Simulation summary

formula & space group & system & method & remark & result \\
\hline
Ti$_{33.33}$O$_{66.67}$ glass (at.%) & - & chlorine at an interstitial site ($\mathrm{Cl_{i}}$), site-averaged, E$_{F}$ at the VBM, chemical potential referenced to molecular Cl$_{2}$ & DFT-r2SCAN & the same calculation in HSE06 failed its lab check; a learned potential made the glass & formation energy (charge +1) 0.12 eV; formation energy (charge 0) 1.73 eV; formation energy (charge -1) 2.38 eV \\
zinc aluminum titanium oxide (ZnAl$_{2}$TiO$_{6}$) & #146 & - & evGW@r²SCAN & - & computed band gap 6.76 eV \\
Ti-Cr-Co compound Ti$_{4}$CrCo$_{3}$ & #123 & - & DFT-r2SCAN & - & shear modulus 88.5 GPa; Young's modulus 222 GPa; Poisson ratio 0.26; density 6.43 g/cm³; hydrostatic bulk modulus 151 GPa; universal anisotropy index 0.02 \\
Mg3ZnSeSTe2 & Pm & superlattice, 2/2 stacking & PET-MAD-S 1.6 (machine-learned potential) & - & formation energy -1.14 eV/atom \\
Hf-Ni-Au-Zn compound Hf$_{3}$NiAu$_{2}$Zn$_{3}$ & #189 & - & DFT-r2SCAN & - & electrons per atom (filled shells, Hf 5d) 3.3; band centre from the Fermi level (filled shells, Hf 5d) -2.55 eV; electrons per atom (filled shells, Ni 3d) 8.9; band centre from the Fermi level (filled shells, Ni 3d) -1.97 eV; electrons per atom (filled shells, Au 5d) 9.4; band centre from the Fermi level (filled shells, Au 5d) -5.88 eV \\
CoBaSbO$_{5}$ & #15 & - & r²SCAN+U shifted to the HSE06 gap & - & refractive index at 589 nm (at 19° from c) 1.97; refractive index at 589 nm (at 40° from a) 2.11; refractive index at 589 nm (along b) 2.13 \\
Sr4CoTaO8 & Cmmm & evaluated at temperature T = 600 K & r²SCAN+U & - & frequency below which heat is carried in 100 nm grains (50%) 79 cm-1; frequency below which heat is carried in 100 nm grains (90%) 396 cm-1 \\
Y2ScPd & P4/mmm & - & DFT-r2SCAN & - & plasma frequency 3.43 eV; rms Fermi velocity 3.89 ×10⁵ m/s; resistivity times mean free path 17.4 ×10⁻¹⁶ Ω m²; lowest plasma frequency 2.78 eV; highest plasma frequency 3.71 eV; resistivity times mean free path along best axis 15.3 ×10⁻¹⁶ Ω m² \\
NdFe4P12 & Im-3 & - & DFT-r2SCAN & - & electrons per atom (filled shells, Nd 5d) 2.3; band centre from the Fermi level (filled shells, Nd 5d) -4.30 eV; electrons per atom (filled shells, Fe 3d) 7.1; band centre from the Fermi level (filled shells, Fe 3d) -1.37 eV; electrons per atom (filled shells, P 3p) 3.4; band centre from the Fermi level (filled shells, P 3p) -3.92 eV \\
PrRh3C & Pm-3m & electrons & r²SCAN with spin–orbit coupling & The undoped crystal's own electrons and holes change the coefficient by 10 μV/K or more up to 10²¹ per cm³ at 300 K, up to 10²¹ at 600 K and up to 10²¹ at 900 K, and the second set's often at heavier doping and lower temperature too. Those values hang on the overlap, and on giving electrons and holes the same relaxation time. r2SCAN can close a real gap. In the DFT code and without spin-orbit coupling, HSE06 gives these bands no gap & highest power factor over relaxation time (300 K) 0.71 ×10¹⁰ W/(m K² s); highest power factor over relaxation time (600 K) 2.9 ×10¹⁰ W/(m K² s); highest power factor over relaxation time (900 K) 5.8 ×10¹⁰ W/(m K² s) \\
Al$_{3}$Ba$_{3}$Ge$_{2}$SbO$_{14}$ & #150 & fixed Ba$_{3}$Ga$_{3}$Ge$_{2}$SbO$_{14}$ cell & DFT-PBEsol & without LO-TO splitting & highest zone-center phonon 825 cm-1 \\
Zr3O3N2 & Cm & Cl on O's site, site 2a at 0.9 0 0.55, in the growth that favours it most & r²SCAN with HSE06 band edges & - & formation energy with Fermi level in mid gap 0.87 eV \\
La-Ni-Al compound La$_{3}$NiAl & #136 & - & DFT-r2SCAN & - & volume 27.2 Å³/atom \\
Y-Ir-Ni compound Y$_{2}$IrNi$_{3}$ & #166 & neutral antisite nickel on the yttrium sublattice (NiY), 24-atom host supercell, chemical potentials taken from the elemental phases & DFT-PBEsol & - & formation energy 1.54 eV \\
Pb2Hg2Zn3Te7 & R3m & - & r²SCAN+rVV10 & - & volume 34.6 Å³/atom \\
BaPd2S4 & P21/m & N on S's site, site 2e at 0.03 0.25 0.79 & r²SCAN with HSE06 band edges & - & transition level above valence band (0/-1) 1.58 eV; transition level below conduction band (0/-1) 0.20 eV \\
(Al$_{2}$O$_{3}$)$_{0.256}$(ZnO)$_{0.4}$(P$_{2}$O$_{5}$)$_{0.184}$(B$_{2}$O$_{3}$)$_{0.16}$ glass & - & - & r²SCAN+rVV10 & a learned potential made the glass & harmonic heat capacity (100 K) 0.266 J/(g K); harmonic heat capacity (150 K) 0.399 J/(g K); harmonic heat capacity (200 K) 0.510 J/(g K); harmonic heat capacity (250 K) 0.602 J/(g K); harmonic heat capacity (300 K) 0.677 J/(g K); harmonic heat capacity (400 K) 0.790 J/(g K) \\
barium zirconium sulfide (Ba$_{3}$Zr$_{2}$S$_{7}$) & #136 & - & r²SCAN+rVV10 & - & rms displacement along one axis at 0 K (Ba) 0.045 Å; rms displacement along one axis at 0 K (Zr) 0.039 Å; rms displacement along one axis at 0 K (S) 0.060 Å \\
Ag$_{2}$GeTe$_{2}$S & #36 & - & r²SCAN+rVV10 & - & elastic constant (C44) 9.6 GPa; elastic constant (C55) 14.3 GPa; elastic constant (C66) 11.8 GPa \\
Ni-Fe compound Ni$_{3}$Fe & #59 & under biaxial strain of -2% in the (001) plane & SevenNet-0 (machine-learned potential) & - & energy relative to the unstrained cell 7.252 meV/atom; mean in-plane stress, positive in tension -5.422 GPa \\
BaGeTeO$_{6}$ & #188 & tellurium self-interstitial ($\mathrm{Te_{i}}$), growth conditions most conducive to defect formation & r²SCAN with HSE06 band edges & - & formation energy with Fermi level at valence band top (charge +4) -4.23 eV; formation energy with Fermi level at valence band top (charge +3) -3.29 eV; formation energy with Fermi level at valence band top (charge +2) -1.97 eV; formation energy with Fermi level at valence band top (charge 0) 4.09 eV \\
Cu2HgSiSeS3 & Cm & - & r²SCANh & - & magnetic moment 0.00 μB/atom \\
yttrium platinum silicide (Y$_{2}$Pt$_{3}$Si) & #4 & - & DFT-r2SCAN & - & density 11.37 g/cm³; energy above competing phases 37 meV/atom; cohesive energy 6.26 eV/atom; states at Fermi level 0.26 per eV per atom \\
nickel palladium fluoride (Ni$_{2}$PdF$_{6}$) & #162 & - & r²SCAN+U & - & rms displacement along one axis at 298 K (Ni) 0.079 Å; rms displacement along one axis at 298 K (Pd) 0.073 Å; rms displacement along one axis at 298 K (F) 0.100 Å \\